Formula  Space group  Theory  Result
MgCd2Zn2O5  No. 160  PBE  volume of the conventional unit cell (hexagonal axes, 30 atoms) 419.5 Å³; volume per atom 13.98 Å³
In2Ga3AsBi4  Imm2  r²SCAN  volume of the conventional unit cell 650.4 Å³; number of atoms in the cell 20
CoMnCS  Pmn21  PBEsol  volume of the conventional unit cell (Z = 2) 84.62 Å³
GaSnSbSe5  P63mc  r2SCAN+rVV10  volume of the conventional unit cell 415.5 Å³; number of formula units Z 2
MgYPd2  No. 225  r²SCAN  volume of the conventional unit cell (Z = 4) 303.2 Å³
Mg3La3Sc3Cd2In  No. 44  r²SCAN  volume of the conventional unit cell 641.3 Å³; number of atoms in the cell 24
LiTiPtGa  F-43m  LDA  volume of the conventional unit cell (16 atoms) 216.6 Å³
MAX-phase Ti2GeC  -  r2SCAN+SOC  volume of the conventional unit cell 106.4 Å³; number of formula units Z 2
Fe3AlGe2  No. 65  HSE06  volume of the conventional unit cell (12 atoms) 183.9 Å³; volume per atom 15.33 Å³
tetratantalum hafnium pentacarbide  No. 87  PBE  volume of the conventional unit cell 228.6 Å³; number of formula units Z 2; volume per atom 11.43 Å³
Pb4SnTe5  No. 166  r²SCAN  volume of the conventional unit cell (hexagonal axes, Z = 3) 1031 Å³; volume per atom 34.37 Å³
Ta3Mo4  No. 160  SevenNet-0 (machine-learned potential)  volume of the conventional unit cell (hexagonal axes) 353.8 Å³; number of atoms in the cell 21
CoMnSe2  No. 122  HSEsol  volume of the conventional unit cell (16 atoms) 370.6 Å³
Zr4AlC3  No. 194  PBEsol  volume of the conventional unit cell 238.7 Å³; number of atoms in the cell 16; volume per atom 14.92 Å³
Ba2CoWO6  Fm-3m  r2SCAN+D3  volume of the conventional unit cell 527.2 Å³; number of atoms in the cell 40
MgPb3Sn2S6  P3m1  r2SCAN+SOC  volume of the conventional unit cell (12 atoms) 292.1 Å³
PbSiC  No. 8  r2SCAN+SOC  volume of the conventional unit cell (Z = 4) 271.3 Å³
InGaNSb  Pm  PBEsol  volume of the conventional unit cell 174.5 Å³; number of atoms in the cell 8
AgAuAl2O4  No. 187  PET-MAD-S 1.6 (machine-learned potential)  volume of the conventional unit cell 88.81 Å³; number of atoms in the cell 8
alpha-WB  I41/amd  SevenNet-0 (machine-learned potential)  volume of the conventional unit cell (Z = 8) 168.9 Å³
W3MoS4Se4  No. 6  PET-MAD-S 1.6+D3(BJ) (machine-learned potential)  volume of the conventional unit cell 232.0 Å³; number of formula units Z 1
Ni2SbTe  P-6m2  PBEsol  volume of the conventional unit cell 69.16 Å³; number of formula units Z 1; volume per atom 17.29 Å³
ZrSnSe2S  No. 62  HSE06+D3  volume of the conventional unit cell 493.2 Å³; number of atoms in the cell 20
RbAsN2  No. 122  r²SCAN  volume of the conventional unit cell 248.2 Å³; number of atoms in the cell 16; volume per atom 15.51 Å³
CoCrB2O6  No. 15  r2SCAN+U  volume of the conventional unit cell 310.4 Å³; number of atoms in the cell 40
Ag3In2GaTe6  No. 5  r²SCAN  volume of the conventional unit cell (Z = 2) 789.3 Å³
PtAlGe  No. 216  PBEsol  volume of the conventional unit cell 207.5 Å³; number of formula units Z 4
Cs4CdZnSn2  No. 12  r²SCAN  volume of the conventional unit cell 728.2 Å³; number of formula units Z 2
Zn2SeTe  No. 156  PET-MAD-S 1.6 (machine-learned potential)  volume of the conventional unit cell 102.5 Å³; number of formula units Z 1
CaSc2FeO6  No. 148  PET-OMat-S (machine-learned potential)  volume of the conventional unit cell (hexagonal axes) 379.8 Å³; number of formula units Z 3
Co3NiSi8  Pm-3m  r²SCAN  volume of the conventional unit cell 150.4 Å³; number of formula units Z 1; volume per atom 12.53 Å³
CsCl-type caesium fluoride  No. 221  SevenNet-0 (machine-learned potential)  volume of the conventional unit cell 50.79 Å³; number of formula units Z 1